Compound  Space group  Method  Result
Au7GeBi2  P-4m2  DFT-r2SCAN  Au-5d N(EF) per eV per Au atom 0.10; Ge-4s N(EF) per eV per Ge atom 0.067; Ge-4p N(EF) per eV per Ge atom 0.51; Bi-6s N(EF) per eV per Bi atom 0.009; Bi-6p N(EF) per eV per Bi atom 0.71
Ni1 Si2 Zr6  P-62m, No. 189  DFT-r2SCAN  Zr-4d N(EF) per eV per Zr atom 1.10; Ni-3d N(EF) per eV per Ni atom 0.46; Si-3p N(EF) per eV per Si atom 0.20
Mg1 N1 Sc3  C2/m, No. 12  DFT-r2SCAN  Sc-3d N(EF) per eV per Sc atom 1.08; N-2p N(EF) per eV per N atom 0.048
Pd13 Rh2  P-1, No. 2  DFT-r2SCAN  Rh-4d N(EF) per eV per Rh atom 1.10; Pd-4d N(EF) per eV per Pd atom 0.87
Y3Ir2Ge3  Cmcm  DFT-r2SCAN  Y-4d N(EF) per eV per Y atom 0.38; Ir-5d N(EF) per eV per Ir atom 0.42; Ge-4s N(EF) per eV per Ge atom 0.015; Ge-4p N(EF) per eV per Ge atom 0.27
Ba6 Bi1 Pt3  P2_1/m, No. 11  DFT-r2SCAN  Ba-5d N(EF) per eV per Ba atom 0.51; Pt-5d N(EF) per eV per Pt atom 0.044; Bi-6s N(EF) per eV per Bi atom 0.022; Bi-6p N(EF) per eV per Bi atom 0.20
RuAgSn4  I4/mcm  DFT-r2SCAN  Ru-4d N(EF) per eV per Ru atom 0.60; Ag-4d N(EF) per eV per Ag atom 0.12; Sn-5s N(EF) per eV per Sn atom 0.069; Sn-5p N(EF) per eV per Sn atom 0.30
Co2 Ti1 Zr1  Fm-3m, No. 225  DFT-r2SCAN  Zr-4d N(EF) per eV per Zr atom 0.57; Ti-3d N(EF) per eV per Ti atom 0.80; Co-3d N(EF) per eV per Co atom 0.20
Mn1 Ni5  P4/mmm, No. 123  DFT-r2SCAN  Mn-3d N(EF) per eV per Mn atom 0.30; Ni-3d N(EF) per eV per Ni atom 1.02
Ca8IrAu2  Cm  DFT-r2SCAN  Ca-3d N(EF) per eV per Ca atom 0.38; Ir-5d N(EF) per eV per Ir atom 0.14; Au-5d N(EF) per eV per Au atom 0.032
Ir2 Nb3 Pt1  P4/mmm, No. 123  DFT-r2SCAN  Nb-4d N(EF) per eV per Nb atom 1.01; Ir-5d N(EF) per eV per Ir atom 0.44; Pt-5d N(EF) per eV per Pt atom 0.26
Pd3 Pt3 Ti2  P6_3/mmc, No. 194  DFT-r2SCAN  Ti-3d N(EF) per eV per Ti atom 0.27; Pd-4d N(EF) per eV per Pd atom 0.14; Pt-5d N(EF) per eV per Pt atom 0.16
Fe2 Ni1 Se4  Cm, No. 8  DFT-r2SCAN  Ni-3d N(EF) per eV per Ni atom 0.20; Fe-3d N(EF) per eV per Fe atom 0.86; Se-4p N(EF) per eV per Se atom 0.27
Cu1 In1 Mg3  C2/m, No. 12  DFT-r2SCAN  Cu-3d N(EF) per eV per Cu atom 0.053; In-5s N(EF) per eV per In atom 0.11; In-5p N(EF) per eV per In atom 0.48
Ba2 Pd3 Zn5  Ibam, No. 72  DFT-r2SCAN  Ba-5d N(EF) per eV per Ba atom 0.56; Pd-4d N(EF) per eV per Pd atom 0.13; Zn-3d N(EF) per eV per Zn atom 0.006
Ce2PuO4Te  P4/mmm  r2SCAN+U  Te-5p N(EF) per eV per Te atom 0.035